At the r2SCAN+rVV10 with HSE06 band edges level, the monoclinic CaAl<sub>4</sub>O<sub>7</sub>(100)/hexagonal SrAgP(10-12) heterojunction shows a valence-band edge of CaAl<sub>4</sub>O<sub>7</sub> above that of SrAgP of -4.53 eV and a conduction-band edge of CaAl<sub>4</sub>O<sub>7</sub> above that of SrAgP of 0.40 eV.
At the r²SCAN level, Sc<sub>2</sub>NiAu<sub>3</sub> (space group P4mm) shows a L* value of 74, a color coordinate a* of -5, a b* (CIELAB color) of -2 and a chroma (C*<sub>ab</sub>) of 5.
According to r²SCAN, SrAuGa<sub>4</sub> (space group Cmcm) has a R at λ = 450 nm of 67 %, a R at λ = 550 nm of 71 %, a R at λ = 633 nm of 70 % and a R at λ = 650 nm of 70 %.
At the r²SCAN level, YRu2Ga2 (space group I4/mmm) shows a number of electrons in occupied 4d states per Y atom of 1.9, an occupied Y 4d band center relative to the Fermi level of -2.48 eV, a number of electrons in occupied 4d states per Ru atom of 7.4, an occupied Ru 4d band center relative to the Fermi level of -2.26 eV, a number of electrons in occupied 4s states per Ga atom of 1.1 and an occupied Ga 4s band center relative to the Fermi level of -7.04 eV.
At the SG4 level, the (101) surface of ScW (space group P4/nmm) (11.8 Å film) shows a density of states within about 0.2 eV of the Fermi energy of 1.243 states/eV per atom.
According to r2SCAN and r2SCAN+rVV10, Sr<sub>9</sub>As<sub>4</sub>S<sub>15</sub> (space group R3m) has a highest polar LO phonon frequency of 372 1/cm.
At the HSE level, Sr<sub>2</sub>VMoO<sub>6</sub> (space group P4/mmm) shows a size of the largest magnetic moment inside any molybdenum atomic sphere of 0.84 μ_B and a size of the largest magnetic moment inside any vanadium atomic sphere of 0.82 μ_B.
According to r2SCAN+rVV10, Cs<sub>4</sub>Cr<sub>2</sub>S<sub>5</sub> (space group P-1) has a net magnetization of 0.0 Bohr magnetons per atom.
According to r2SCAN+SOC, conduction-band electrons in CsLiF<sub>2</sub> (space group C2/c) has a Seebeck coefficient at 300 K and a carrier concentration of 1e+18 cm⁻³ of -406 μV/K, a Seebeck coefficient at 300 K and a carrier concentration of 1e+19 cm⁻³ of -215 μV/K and a Seebeck coefficient at 300 K and a carrier concentration of 1e+20 cm⁻³ of -69 μV/K.
According to rev-vdW-DF2, the neutral point defect Mg<sub>Zr</sub> in MgZrPdAg (space group F-43m) (32 atoms per supercell, pure elements as reference) (remark: doubtful: it includes the strain energy of another functional's geometry) has a formation enthalpy of 0.0 eV.
According to r2SCAN+rVV10, CrN<sub>2</sub>Se<sub>2</sub> (space group C2/m) has a net magnetization of 0.0 Bohr magnetons per atom.
According to r2SCAN+rVV10 with HSE06 band edges, the cubic ZrCoBi(110)/cubic AlSb(110) heterojunction has a valence-band edge of ZrCoBi above that of AlSb of 0.381 eV and a conduction-band edge of ZrCoBi above that of AlSb of 0.122 eV.
At the r2SCAN+rVV10 level, C<sub>10</sub>H<sub>8</sub>BiCl<sub>3</sub>N<sub>2</sub> (space group P-1) shows a stiffness coefficient c<sub>45</sub> of -1.5 GPa, a stiffness coefficient c<sub>46</sub> of -0.6 GPa and a stiffness coefficient c<sub>56</sub> of 1.1 GPa.
According to HSE06+SOC, free holes in Sr<sub>2</sub>CaBN<sub>3</sub> (space group P4/mmm) has a Seebeck coefficient at 900 K and a carrier concentration of 1e+18 cm⁻³ of 700 μV/K, a Seebeck coefficient at 900 K and a carrier concentration of 1e+19 cm⁻³ of 502 μV/K, a Seebeck coefficient at 900 K and a carrier concentration of 1e+20 cm⁻³ of 304 μV/K and a Seebeck coefficient at 900 K and a carrier concentration of 1e+21 cm⁻³ of 113 μV/K.
At the r²SCAN level, the (11-20) face of Mo<sub>3</sub>Ru<sub>2</sub>Ni (space group P-6m2) (4.1 Å slab) shows a work function of 4.1 eV.
At the r2SCAN+D3(BJ) level, MgZn<sub>3</sub>S<sub>4</sub> (space group P-4m2) shows a mean electronic dielectric constant ε<sub>∞</sub> of 4.958, a n<sub>avg</sub> (long-wavelength limit, mean over directions) of 2.227 and a Δn (n<sub>e</sub> − n<sub>o</sub>) of -0.027.